1. BaMoCoP2 (I-4m2): DFT-r2SCAN total magnetization 0.00 μB per formula unit
2. cubic MgMnCoPt intermetallic (No. 216): DFT-HSE06 (remark: another spin order may be lower) net moment m per formula unit 6.13 μ_B
3. orthorhombic Cs<sub>2</sub>GeCl<sub>2</sub>F<sub>2</sub> (No. 62): r²SCAN+rVV10 total magnetic moment 0.00 μB/formula unit
4. sulvanite Cu<sub>3</sub>NbTe<sub>4</sub>: DFT-r2SCAN net moment m per formula unit 0.00 μ_B
5. orthorhombic Ta<sub>2</sub>H<sub>3</sub> (tantalum hydride) (No. 43): DFT-r2SCAN total magnetization 0.00 μB per formula unit
6. orthorhombic LiLa<sub>3</sub>Ga<sub>10</sub> intermetallic (No. 47): r²SCAN+rVV10 magnetic moment 0.00 μB per formula unit
7. trigonal KSnP (potassium tin phosphide) (No. 156): r²SCAN+rVV10 magnetic moment 0.00 μB/formula unit
8. PdBe5 (F-43m): DFT-r2SCAN total spin moment per formula unit 0.00 μB
9. cubic NiS<sub>2</sub>: DFT-r2SCAN (remark: in its own antiferromagnetic order) magnetic moment per formula unit 0.00 μB
10. hexagonal HfW<sub>4</sub>C<sub>5</sub> (hafnium tungsten carbide) (No. 194): DFT-r2SCAN total magnetization 0.00 μB per formula unit
11. tetragonal TlLa<sub>2</sub>O<sub>2</sub> (thallium lanthanum oxide) (No. 139): DFT-PBEsol net moment m per formula unit 0.00 μ_B
12. orthorhombic PrInSe<sub>2</sub> (praseodymium indium selenide) (No. 38): DFT-r2SCAN (remark: another spin order may be lower) magnetic moment per formula unit 2.19 μB
13. HfVPd10 (C2/m): DFT-PBEsol (remark: another spin order may be lower) total magnetic moment 0.76 μB per formula unit
14. trigonal VPt<sub>2</sub>S<sub>5</sub>Se (No. 156): rVV10 (remark: another spin order may be lower) magnetic moment 1.05 μB per formula unit
15. trigonal IrCo<sub>5</sub>Ni<sub>4</sub> intermetallic (No. 156): DFT-r2SCAN (remark: another spin order may be lower) magnetic moment per formula unit 12.67 μB
16. cubic V<sub>2</sub>MoRe intermetallic (No. 225): DFT-r2SCAN magnetic moment per formula unit 0.00 μB
17. NdNi₂Sn₂ (I4/mmm): DFT-r2SCAN (remark: 4f moments left out) total spin moment 0.00 μB/formula unit
18. hexagonal CsNiI<sub>3</sub> (cesium nickel iodide) (No. 194): r²SCAN+rVV10 net moment per formula unit 0.00 μB
19. monoclinic Ca<sub>2</sub>MgCu<sub>2</sub> intermetallic (No. 15): DFT-r2SCAN magnetic moment per formula unit 0.00 μB
20. tetragonal SrRh<sub>4</sub>Si<sub>4</sub> (strontium rhodium silicide) (No. 137): DFT-r2SCAN net moment per formula unit 0.00 μB
21. monoclinic K<sub>2</sub>LiVO<sub>4</sub> (potassium lithium vanadium oxide) (No. 12): DFT-r2SCAN total magnetic moment 0.00 μB per formula unit
22. NiVF6 (R-3): r²SCAN+rVV10 net magnetic moment 0.00 μB per formula unit
23. triclinic MnTiSiO<sub>5</sub> (No. 2): r²SCAN+U total magnetic moment 0.00 μB/formula unit
24. orthorhombic DySI (No. 59): r²SCAN+D4 (remark: 4f moments left out) total spin moment per formula unit 0.00 μB
25. monoclinic HoH<sub>2</sub>O<sub>2</sub>Cl (No. 11): HLE17 (remark: other calculations of this phase find no net moment) net magnetic moment 4.00 μB/formula unit
26. orthorhombic Mn<sub>2</sub>N (manganese nitride) (No. 58): DFT-HSE06 (remark: another spin order may be lower) net moment 6.21 μB/formula unit
27. orthorhombic Mg<sub>3</sub>FeO<sub>4</sub> (magnesium iron oxide) (No. 65): r²SCAN+rVV10 (remark: not the ground state) magnetic moment 0.00 μB/formula unit
28. hexagonal BaPtBi intermetallic (No. 187): DFT-r2SCAN total spin moment 0.00 μB per formula unit
29. Mn4PSb2As (Pm): DFT-PBEsol (remark: another spin order may be lower) magnetic moment 7.21 μB per formula unit
30. Ca2BeN2 (I4/mmm): DFT-r2SCAN magnetic moment 0.00 μB/formula unit
31. tetragonal Eu<sub>4</sub>In<sub>2</sub>C (europium indium carbide) (No. 141): PBE+U (remark: another spin order may be lower) magnetic moment 28.6 μB/formula unit
32. triclinic LiTl<sub>4</sub>Ni<sub>4</sub>O<sub>12</sub> (lithium thallium nickel oxide) (No. 1): r²SCAN+U net moment m per formula unit 5.00 μ_B